Computed values

formula	symmetry	method	result
Al2 Cu1 Zr1	P4/mmm, tetragonal	r2SCAN	cell volume V (4 atoms) 64.88 Å³
K2PtCl6-type Rb2TiCl6	-	PBE	cell volume V (Z = 4) 1077 Å³
Ge2 Ir3 Si1 V3	P-62m, hexagonal	r2SCAN	cell volume V 130.8 Å³; number of atoms in the cell 9
Pt	Fm-3m	PBE	cell volume V 62.58 Å³; number of atoms in the cell 4
Hf1 S4 Se2 V2	P-3m1, trigonal	r2SCAN+rVV10	cell volume V 182.8 Å³; number of atoms in the cell 9
Ba2 O9 Sn1 Sr1 Zr2	Cmmm, orthorhombic	PBE	cell volume V 440.9 Å³; number of atoms in the cell 30; volume per atom 14.70 Å³
GeS2	P42/nmc	HSEsol	cell volume V 135.2 Å³; number of atoms in the cell 6
Li1 Mg1 P1	P4/nmm, tetragonal	BLYP	cell volume V (6 atoms) 119.1 Å³; volume per atom 19.85 Å³